First-principles data

With PET-MAD-S 1.6+D3(BJ) (machine-learned potential), we obtain for Ra4S3O in C2/m a cell volume (16 atoms) of 521.1 Å³ and a volume per atom of 32.57 Å³.